crystal & symmetry & method & result \\
\hline
NbAuGa & P63/mmc & HISS & unit cell volume (Z = 2) 98.80 Å³; volume per atom 16.47 Å³ \\
SrPdAlSi2 & I-4m2 & LDA & unit cell volume 178.2 Å³; number of formula units Z 2; volume per atom 17.82 Å³ \\
ordered Ba$_{0.8}$Ca$_{0.2}$Te & I4/mmm & PBEsol & unit cell volume (20 atoms) 798.6 Å³; volume per atom 39.93 Å³ \\
GaAl$_2$As$_3$ & P31m & r²SCAN & unit cell volume 274.2 Å³; number of formula units Z 2; volume per atom 22.85 Å³ \\